Calculated properties

HSE06 run on cubic CrSn4 (space group Im-3m) finished: unit-cell volume (Z = 2) = 259.5 Å³